Calculated properties

* Pt₈Zn in R3̄, #148, (21̄1̄3) face: r2SCAN E_vac − EF 5.61 eV
* Li₂Cr₂SnO₆ in Cmce, #64: r²SCAN+U avg. Bader charge (Li) 0.91 e, avg. Bader charge (Cr) 1.82 e, avg. Bader charge (Sn) 2.51 e, avg. Bader charge (O) -1.33 e
* Ca₂RhCu in P2₁/m, #11: r2SCAN interband imaginary permittivity ε″ at 3 eV 10, interband imaginary permittivity ε″ at 5 eV 3.3
* PdP₂ in C2/c, #15, (110) face, top layer a half layer of P, then P and Pd, from the bulk band edges: HSE06 valence band maximum below the vacuum level 5.99 eV